Calculated properties

## VTaC [P21/m], on the lattice of TiTaC
PBEsol+DMFT results
electronic specific heat coefficient: 3.042 mJ/(mol K²)

## Hf3 N1 V1 [Cmcm]
PBEsol+DMFT results
electronic specific heat coefficient: 22.775 mJ/(mol K²)